DFT results

TiPdSi (Pnma) by r2SCAN -> root-mean-square band velocity at EF 2.26 10⁵ m/s
Be2ThB2O7 (Pmn21) by r2SCAN -> static dielectric constant κ 22.7
alpha-CsCrI3 (P63/mmc) by PBE -> density 4.58 g/cm3, formation energy with respect to competing phases 65 meV atom⁻¹, cohesive energy Ec 2.56 eV/atom, Fermi-level density of states 0.56 per eV per atom
tetragonal spinel CdMn2O4, transition: Néel by r²SCAN+U fit to orders -> Weiss constant from a fit to ordered spin states -149 K [expt.: CdMn2O4 (spinel, I41/amd): Curie-Weiss temperature = -470 K]
ScReB2 (Pnma) by r²SCAN, Reuss's bound at 300 K -> r2SCAN Reuss-averaged bulk modulus at room temperature 227.7 GPa
B1 ScAs by r2SCAN -> DOS within ~0.4 eV of EF 0.110 states/eV per atom
rock-salt CaO (Fm-3m), at 12 GPa by r2SCAN (remark: doubtful: the cell isn't fully relaxed) -> conduction-band effective mass 0.54 m_0 [expt.: CaO (phase not stated) at ambient pressure: electron mass = 0.5 m_e (700 K, Hall mobility)]
SrCu4P2 (R-3m) by r²SCAN+rVV10 -> computed VBM–CBM gap 0.00 eV